First-principles data

dielectric-dependent PBE0 predicts that amorphous Hf2La2O7 on Si3Ge (remark: a learned potential made the glass; this method failed its lab check) has a theoretical energy gap of the insulator of 5.767 eV.

r²SCAN+U gives MgZn2Mn3O8 (space group P1) an elastic stiffness constant C11 of 290 GPa, an elastic stiffness constant C12 of 103 GPa, an elastic stiffness constant C13 of 100 GPa, an elastic stiffness constant C22 of 277 GPa, an elastic stiffness constant C23 of 114 GPa and an elastic stiffness constant C33 of 209 GPa.

r²SCAN+rVV10 predicts that HgInPSe (space group R3m) (at 300 K) has an ω at 50% κph accumulation of 57 cm^-1 and an ω at 90% κph accumulation of 91 cm^-1.

SevenNet-l3i5 (machine-learned potential) gives ZrRhGa (space group Pnma) an elastic-constant Debye temperature TD of 215.7 K.